crystal, symmetry, method, result, observed
YRu2BP, Cmcm, PBEsol+DMFT, Sommerfeld coefficient γ 5.700 mJ/(mol K²), -
Zn5La, "Cmmm, no. 65", r²SCAN, hull distance 248 meV atom⁻¹; E_coh 1.98 eV atom⁻¹; D(EF) 0.38 per eV per atom; Sommerfeld parameter γ from the bare DOS at EF 5.40 mJ/(mol K²); D_calc 6.78 g/cc, -
Co2ZrY2, "Immm, no. 71", PBEsol+DMFT, Sommerfeld coefficient γ 11.905 mJ/(mol K²), -
PtV3Zr2, "P6_3/mmc, no. 194", r²SCAN, hull distance 0.0 meV atom⁻¹; E_coh 5.64 eV atom⁻¹; D(EF) 0.71 per eV per atom; Sommerfeld parameter γ from the bare DOS at EF 10.08 mJ/(mol K²); D_calc 8.81 g/cc; DFT+SOC formation energy -0.465 eV atom⁻¹, -
Au6MgSc5, "Immm, no. 71", r²SCAN, hull distance 7 meV atom⁻¹; E_coh 4.36 eV atom⁻¹; D(EF) 0.54 per eV per atom; Sommerfeld parameter γ from the bare DOS at EF 15.2 mJ/(mol K²); D_calc 10.35 g/cc; DFT+SOC formation energy -0.857 eV atom⁻¹, -
NiIrTa, "P6_3/mmc, no. 194", PBEsol+DMFT, Sommerfeld coefficient γ 1.653 mJ/(mol K²), -
Sn6P2Se3S, "C2/m, no. 12", r²SCAN+rVV10, hull distance 76 meV atom⁻¹; E_coh 3.53 eV atom⁻¹; D(EF) 0.36 per eV per atom; Sommerfeld parameter γ from the bare DOS at EF 10.3 mJ/(mol K²); D_calc 5.96 g/cc; DFT+SOC formation energy -0.262 eV atom⁻¹, -
NbB, "Fm-3m, no. 225", PBEsol+DMFT, Sommerfeld coefficient γ 1.024 mJ/(mol K²), NbB (Cmcm): Sommerfeld coefficient 1.55 mJ/(mol K²)
Al4Rh3Fe, "P4/mmm, no. 123", r²SCAN, hull distance 13 meV atom⁻¹; E_coh 5.34 eV atom⁻¹; D(EF) 0.15 per eV per atom; Sommerfeld parameter γ from the bare DOS at EF 2.80 mJ/(mol K²); D_calc 7.58 g/cc, -
AgTbBaS3, "C2/m, no. 12", r²SCAN+rVV10, vibrational entropy at 50 K 38.4 J/(mol K); vibrational entropy at 100 K 91.8 J/(mol K); vibrational entropy at 200 K 174.0 J/(mol K); vibrational entropy at 298 K 228.6 J/(mol K); vibrational entropy at 600 K 330.6 J/(mol K); vibrational entropy at 1000 K 406.2 J/(mol K), -
RhIr, C2/m, r²SCAN, hull distance 0.0 meV atom⁻¹; E_coh 6.31 eV atom⁻¹; D(EF) 0.94 per eV per atom; Sommerfeld parameter γ from the bare DOS at EF 4.42 mJ/(mol K²); D_calc 17.57 g/cc; DFT+SOC formation energy -0.042 eV atom⁻¹, -
Zr5SiSb2, "I4/mcm, no. 140", r²SCAN, hull distance 0.0 meV atom⁻¹; E_coh 5.64 eV atom⁻¹; D(EF) 0.58 per eV per atom; Sommerfeld parameter γ from the bare DOS at EF 10.96 mJ/(mol K²); D_calc 7.20 g/cc; DFT+SOC formation energy -0.864 eV atom⁻¹, -